DFT results

At the r2SCAN meta-GGA level, TlF3 (Pnma, #62) shows a cell volume of 200.5 Å³, a number of atoms in the cell of 16 and a volume per atom of 12.53 Å³.
According to r2SCAN+rVV10, DyScSb2 (R-3m, #166) has a cell volume (hexagonal axes, Z = 3) of 326.4 Å³.
According to r2SCAN meta-GGA, K2Cd2SnSb (P4mm, #99) has a cell volume (6 atoms) of 192.1 Å³.
According to GFN1-xTB (tight binding), In4NAs2P (R3m, #160) has a cell volume (hexagonal axes, Z = 3) of 587.2 Å³ and a volume per atom of 24.47 Å³.
According to DFT-LDA, In2CuIrSn2 (R-3m, #166) has a cell volume (hexagonal axes, 18 atoms) of 374.6 Å³.
According to r2SCAN+rVV10, Hf2Al (I4/mcm, #140) has a cell volume (Z = 4) of 240.8 Å³.
At the GFN1-xTB (tight binding) level, ZrMoS4 (P-6m2, #187) (remark: doubtful: it relaxed to a cell whose proportions differ from the given one's by over 8%) shows a cell volume of 116.7 Å³ and a number of formula units Z of 1.
At the BLYP level, Ge6Se5Te (C2/m, #12) shows a cell volume of 661.3 Å³, a number of atoms in the cell of 24 and a volume per atom of 27.55 Å³.
At the r2SCAN meta-GGA level, Ti3TaC4 (Pm-3m, #221) shows a cell volume of 83.52 Å³ and a number of formula units Z of 1.
At the HSE06 hybrid DFT level, SnCGeSi5 (Pmm2, #25) shows a cell volume (Z = 1) of 152.1 Å³.
According to r2SCAN meta-GGA, Cm4Si3S12 (R3c, #161) has a cell volume (hexagonal axes) of 2487 Å³ and a number of atoms in the cell of 114.
According to PET-OMat-S (machine-learned potential), V2PdCu (P4/mmm) has a cell volume of 53.48 Å³ and a number of atoms in the cell of 4.
According to SevenNet-l3i5 (machine-learned potential), Fe2CoGa (F-43m) has a cell volume (16 atoms) of 186.0 Å³.
At the DFT (PBEsol) level, C5Si (P3m1) shows a cell volume (Z = 1) of 43.11 Å³.
At the r2SCAN+rVV10 level, Bi2Nb3Te5 (I-43m) shows a cell volume of 987.6 Å³ and a number of formula units Z of 4.
According to DFT (PBE), Nd5Co2As (I4/mcm, #140) has a cell volume of 800.0 Å³ and a number of atoms in the cell of 32.